Within r2SCAN, Ga$_{2}$GeO$_{4}$F$_{2}$ [Pnma, no. 62] (T = 600 K) is found to have a third- to second-order force ratio F$_{3}$/F$_{2}$ in percent at classical thermal displacements of 20, a percentage share of four-phonon interactions in the scattering of heat-conducting phonons of 8 and a 100 × κ$_{C}$/(κ$_{P}$ + κ$_{C}$) of 13.
SbSiSe$_{3}$ [R-3, no. 148] (T = 300 K) was studied in r2SCAN+rVV10, where its third- to second-order force ratio F$_{3}$/F$_{2}$ in percent at classical thermal displacements equals 17, its percentage share of four-phonon interactions in the scattering of heat-conducting phonons equals 11 and its 100 × κ$_{C}$/(κ$_{P}$ + κ$_{C}$) equals 12.
Within r2SCAN+rVV10, ZnInGaTe$_{2}$Se$_{2}$ [P1, no. 1] (T = 300 K) is found to have a third- to second-order force ratio F$_{3}$/F$_{2}$ in percent at classical thermal displacements of 19, a percentage share of four-phonon interactions in the scattering of heat-conducting phonons of 9 and a 100 × κ$_{C}$/(κ$_{P}$ + κ$_{C}$) of 1.
Within r2SCAN+U+rVV10, iron trichloride (FeCl$_{3}$) [P312, no. 149] (T = 300 K) is found to have a third- to second-order force ratio F$_{3}$/F$_{2}$ in percent at classical thermal displacements of 18, a percentage share of four-phonon interactions in the scattering of heat-conducting phonons of 8 and a 100 × κ$_{C}$/(κ$_{P}$ + κ$_{C}$) of 8.
ordered Ba$_{0.2}$Sr$_{0.8}$S [Immm, no. 71] (T = 600 K) was studied in r2SCAN+rVV10, where its third- to second-order force ratio F$_{3}$/F$_{2}$ in percent at classical thermal displacements equals 25, its percentage share of four-phonon interactions in the scattering of heat-conducting phonons equals 12 and its 100 × κ$_{C}$/(κ$_{P}$ + κ$_{C}$) equals 7.
Within r2SCAN, Y$_{2}$Cu$_{2}$O$_{5}$ [Pnma, no. 62] (T = 300 K) is found to have a third- to second-order force ratio F$_{3}$/F$_{2}$ in percent at classical thermal displacements of 18, a percentage share of four-phonon interactions in the scattering of heat-conducting phonons of 4 and a 100 × κ$_{C}$/(κ$_{P}$ + κ$_{C}$) of 7.
Within r2SCAN+U, FeP$_{3}$O$_{11}$ [C2/c, no. 15] (T = 600 K) is found to have a third- to second-order force ratio F$_{3}$/F$_{2}$ in percent at classical thermal displacements of 19, a percentage share of four-phonon interactions in the scattering of heat-conducting phonons of 32 and a 100 × κ$_{C}$/(κ$_{P}$ + κ$_{C}$) of 34.
Within r2SCAN+U, SrV$_{2}$O(PO$_{4}$)$_{2}$ [Pnma, no. 62] (T = 300 K) is found to have a third- to second-order force ratio F$_{3}$/F$_{2}$ in percent at classical thermal displacements of 14, a percentage share of four-phonon interactions in the scattering of heat-conducting phonons of 22 and a 100 × κ$_{C}$/(κ$_{P}$ + κ$_{C}$) of 40.
Within r2SCAN+rVV10, La$_{3}$AuGeSe$_{7}$ [P6$_{3}$, no. 173] (T = 300 K) is found to have a third- to second-order force ratio F$_{3}$/F$_{2}$ in percent at classical thermal displacements of 19, a percentage share of four-phonon interactions in the scattering of heat-conducting phonons of 5 and a 100 × κ$_{C}$/(κ$_{P}$ + κ$_{C}$) of 11.
zirconium(IV) selenide (ZrSe$_{2}$) [P2$_{1}$/m, no. 11] (T = 600 K) was studied in r2SCAN, where its third- to second-order force ratio F$_{3}$/F$_{2}$ in percent at classical thermal displacements equals 23, its percentage share of four-phonon interactions in the scattering of heat-conducting phonons equals 9 and its 100 × κ$_{C}$/(κ$_{P}$ + κ$_{C}$) equals 6.
Ca3YAs3 [P213] (at 600 K) was studied in r2SCAN, where its third- to second-order force ratio F$_{3}$/F$_{2}$ in percent at classical thermal displacements equals 23, its percentage share of four-phonon interactions in the scattering of heat-conducting phonons equals 14 and its 100 × κ$_{C}$/(κ$_{P}$ + κ$_{C}$) equals 31.
CaAl2Ge2O8 [P-3] (at 600 K) was studied in r2SCAN, where its third- to second-order force ratio F$_{3}$/F$_{2}$ in percent at classical thermal displacements equals 21, its percentage share of four-phonon interactions in the scattering of heat-conducting phonons equals 24 and its 100 × κ$_{C}$/(κ$_{P}$ + κ$_{C}$) equals 16.
D03 Fe$_{3}$Co [Fm-3m, no. 225] (T = 600 K) was studied in r2SCAN, where its third- to second-order force ratio F$_{3}$/F$_{2}$ in percent at classical thermal displacements equals 15, its percentage share of four-phonon interactions in the scattering of heat-conducting phonons equals 27 and its 100 × κ$_{C}$/(κ$_{P}$ + κ$_{C}$) equals 2.
Within r2SCAN+rVV10, SnVS3 [Pnma] (at 300 K) is found to have a third- to second-order force ratio F$_{3}$/F$_{2}$ in percent at classical thermal displacements of 21, a percentage share of four-phonon interactions in the scattering of heat-conducting phonons of 16 and a 100 × κ$_{C}$/(κ$_{P}$ + κ$_{C}$) of 14.
Within r2SCAN+rVV10, BiSbSe3 [Pnma] (at 300 K) is found to have a third- to second-order force ratio F$_{3}$/F$_{2}$ in percent at classical thermal displacements of 20, a percentage share of four-phonon interactions in the scattering of heat-conducting phonons of 7 and a 100 × κ$_{C}$/(κ$_{P}$ + κ$_{C}$) of 16.
Ti$_{5}$Si$_{4}$ [Pnma, no. 62] (T = 300 K) was studied in r2SCAN, where its third- to second-order force ratio F$_{3}$/F$_{2}$ in percent at classical thermal displacements equals 13, its percentage share of four-phonon interactions in the scattering of heat-conducting phonons equals 2 and its 100 × κ$_{C}$/(κ$_{P}$ + κ$_{C}$) equals 4.
KCr5S8 [C2/m] (at 600 K) was studied in r2SCAN, where its third- to second-order force ratio F$_{3}$/F$_{2}$ in percent at classical thermal displacements equals 23, its percentage share of four-phonon interactions in the scattering of heat-conducting phonons equals 25 and its 100 × κ$_{C}$/(κ$_{P}$ + κ$_{C}$) equals 15.
Within r2SCAN+U, BiMn(BO$_{3}$)$_{2}$ [P-1, no. 2] (T = 600 K) is found to have a third- to second-order force ratio F$_{3}$/F$_{2}$ in percent at classical thermal displacements of 19, a percentage share of four-phonon interactions in the scattering of heat-conducting phonons of 14 and a 100 × κ$_{C}$/(κ$_{P}$ + κ$_{C}$) of 29.
Mg$_{3}$Si$_{9}$B$_{36}$C [R3m, no. 160] (T = 600 K) was studied in r2SCAN, where its third- to second-order force ratio F$_{3}$/F$_{2}$ in percent at classical thermal displacements equals 18.
NiCr2O4 [Ima2] (at 300 K) was studied in r2SCAN+U, where its third- to second-order force ratio F$_{3}$/F$_{2}$ in percent at classical thermal displacements equals 16, its percentage share of four-phonon interactions in the scattering of heat-conducting phonons equals 3 and its 100 × κ$_{C}$/(κ$_{P}$ + κ$_{C}$) equals 2.
hexagonal iron monogermanide [P6/mmm, no. 191] (T = 300 K) was studied in r2SCAN, where its third- to second-order force ratio F$_{3}$/F$_{2}$ in percent at classical thermal displacements equals 16, its percentage share of four-phonon interactions in the scattering of heat-conducting phonons equals 8 and its 100 × κ$_{C}$/(κ$_{P}$ + κ$_{C}$) equals 3.
MoNi4 [I4/m] (at 300 K) was studied in r2SCAN, where its third- to second-order force ratio F$_{3}$/F$_{2}$ in percent at classical thermal displacements equals 15, its percentage share of four-phonon interactions in the scattering of heat-conducting phonons equals 11 and its 100 × κ$_{C}$/(κ$_{P}$ + κ$_{C}$) equals 1.
Within r2SCAN, YBO3 [Cmcm] (at 300 K) is found to have a third- to second-order force ratio F$_{3}$/F$_{2}$ in percent at classical thermal displacements of 11, a percentage share of four-phonon interactions in the scattering of heat-conducting phonons of 4 and a 100 × κ$_{C}$/(κ$_{P}$ + κ$_{C}$) of 5.
Within r2SCAN, CsSc$_{5}$S$_{8}$ [C2/m, no. 12] (T = 600 K) is found to have a third- to second-order force ratio F$_{3}$/F$_{2}$ in percent at classical thermal displacements of 26, a percentage share of four-phonon interactions in the scattering of heat-conducting phonons of 16 and a 100 × κ$_{C}$/(κ$_{P}$ + κ$_{C}$) of 19.
Within r2SCAN+U, CoIn$_{2}$GeO$_{6}$ [R3, no. 146] (T = 600 K) is found to have a third- to second-order force ratio F$_{3}$/F$_{2}$ in percent at classical thermal displacements of 20, a percentage share of four-phonon interactions in the scattering of heat-conducting phonons of 8 and a 100 × κ$_{C}$/(κ$_{P}$ + κ$_{C}$) of 11.
Within r2SCAN, AgVAsO$_{6}$ [C2/c, no. 15] (T = 600 K) is found to have a third- to second-order force ratio F$_{3}$/F$_{2}$ in percent at classical thermal displacements of 20, a percentage share of four-phonon interactions in the scattering of heat-conducting phonons of 13 and a 100 × κ$_{C}$/(κ$_{P}$ + κ$_{C}$) of 20.
SrGeOS [Pbcm, no. 57] (T = 300 K) was studied in r2SCAN, where its third- to second-order force ratio F$_{3}$/F$_{2}$ in percent at classical thermal displacements equals 18, its percentage share of four-phonon interactions in the scattering of heat-conducting phonons equals 6 and its 100 × κ$_{C}$/(κ$_{P}$ + κ$_{C}$) equals 3.
Within r2SCAN+U, Ni$_{5}$O$_{8}$ [C2/m, no. 12] (T = 600 K) is found to have a third- to second-order force ratio F$_{3}$/F$_{2}$ in percent at classical thermal displacements of 19, a percentage share of four-phonon interactions in the scattering of heat-conducting phonons of 5 and a 100 × κ$_{C}$/(κ$_{P}$ + κ$_{C}$) of 3.
Ga$_{2}$V$_{2}$O$_{7}$ [C2/c, no. 15] (T = 600 K) was studied in r2SCAN+U, where its third- to second-order force ratio F$_{3}$/F$_{2}$ in percent at classical thermal displacements equals 22, its percentage share of four-phonon interactions in the scattering of heat-conducting phonons equals 17 and its 100 × κ$_{C}$/(κ$_{P}$ + κ$_{C}$) equals 48.
Sc$_{3}$SbTe$_{3}$ [I4$_{1}$32, no. 214] (T = 600 K) was studied in r2SCAN+rVV10, where its third- to second-order force ratio F$_{3}$/F$_{2}$ in percent at classical thermal displacements equals 28, its percentage share of four-phonon interactions in the scattering of heat-conducting phonons equals 11 and its 100 × κ$_{C}$/(κ$_{P}$ + κ$_{C}$) equals 19.
Ca3Lu4O9 [R3] (at 600 K) was studied in r2SCAN, where its third- to second-order force ratio F$_{3}$/F$_{2}$ in percent at classical thermal displacements equals 22, its percentage share of four-phonon interactions in the scattering of heat-conducting phonons equals 19 and its 100 × κ$_{C}$/(κ$_{P}$ + κ$_{C}$) equals 34.
Within r2SCAN+rVV10, ordered Ca$_{3}$BiAs$_{0.5}$P$_{0.5}$ [P2$_{1}$/c, no. 14] (T = 300 K) is found to have a third- to second-order force ratio F$_{3}$/F$_{2}$ in percent at classical thermal displacements of 19, a percentage share of four-phonon interactions in the scattering of heat-conducting phonons of 13 and a 100 × κ$_{C}$/(κ$_{P}$ + κ$_{C}$) of 22.